With r2SCAN, we obtain for La3Ni7Ge4 (C2/m) an energy above hull of 88 meV/atom, a cohesive energy of 4.78 eV/atom, a states at Fermi level of 0.57 per eV per atom, an unenhanced Sommerfeld coefficient of 18.9 mJ/(mol K²) and a density of 7.90 g/cm³.

Calculations on Mn3ZnC2 (P6_3/mmc) with r2SCAN yield an energy above hull of 73 meV/atom, a cohesive energy of 4.42 eV/atom, a states at Fermi level of 0.36 per eV per atom, an unenhanced Sommerfeld coefficient of 5.10 mJ/(mol K²) and a density of 6.72 g/cm³.

Calculations on La12Zn5In (Immm) with r2SCAN yield an energy above hull of 47 meV/atom, a cohesive energy of 3.40 eV/atom, a states at Fermi level of 1.01 per eV per atom, an unenhanced Sommerfeld coefficient of 43.0 mJ/(mol K²) and a density of 6.23 g/cm³.

With r2SCAN+rVV10, we obtain for La2CoZnBi (P4/mmm) an energy above hull of 123 meV/atom, a cohesive energy of 4.07 eV/atom, a states at Fermi level of 0.33 per eV per atom, an unenhanced Sommerfeld coefficient of 3.85 mJ/(mol K²), a density of 7.97 g/cm³ and a formation energy with spin-orbit coupling of -0.527 eV/atom.

Calculations on BiCoOsO6 (P312) with r2SCAN+U yield an energy above hull of 53 meV/atom, a states at Fermi level of 0.44 per eV per atom, an unenhanced Sommerfeld coefficient of 9.27 mJ/(mol K²), a density of 8.51 g/cm³ and a formation energy with spin-orbit coupling of -1.191 eV/atom.

With r2SCAN, we obtain for Au4HgP10 (R3m) an energy above hull of 72 meV/atom, a cohesive energy of 3.25 eV/atom, a states at Fermi level of 0.44 per eV per atom, an unenhanced Sommerfeld coefficient of 15.6 mJ/(mol K²), a density of 7.41 g/cm³ and a formation energy with spin-orbit coupling of -0.070 eV/atom.

With r2SCAN, we obtain for Y5Rh4Au (P4/mmm) an energy above hull of 9 meV/atom, a cohesive energy of 5.46 eV/atom, a states at Fermi level of 0.46 per eV per atom, an unenhanced Sommerfeld coefficient of 10.9 mJ/(mol K²), a density of 8.50 g/cm³ and a formation energy with spin-orbit coupling of -0.884 eV/atom.

Calculations on Co2HfAl (Fm-3m) with r2SCAN yield an energy above hull of 0.0 meV/atom, a cohesive energy of 5.41 eV/atom, a states at Fermi level of 0.23 per eV per atom, an unenhanced Sommerfeld coefficient of 2.16 mJ/(mol K²), a density of 9.80 g/cm³ and a formation energy with spin-orbit coupling of -0.558 eV/atom.